Simulation summary

## Be1 Hg1 S2 [#122]
DFT (r2SCAN) results
highest polar longitudinal frequency: 567 cm-1